LaB2C (Pbam) by DFT-r2SCAN -> density 5.81 g/cm³, energy above competing phases 77 meV/atom, cohesive energy 6.45 eV/atom, states at Fermi level 0.20 per eV per atom
HfPtCuIn (F-43m) by DFT-r2SCAN -> density 13.55 g/cm³, mean distance to the nearest neighbour 2.801 Å, lattice constant a 6.468 Å, mean distance from the Pt site to its 8 nearest neighbours 2.801 Å
amorphous Ge44Te29Se27 by r²SCAN+rVV10 (remark: a learned potential made the glass) -> density 5.117 g/cm³, Young's modulus 26.405 GPa, mean coordination 2.883, mean bond length 2.597 Å, formation energy -0.043 eV/atom
CsCaInS3 (C2/c) by vdW-DF3-opt2 -> density 3.40 g/cm³, energy above competing phases 142 meV/atom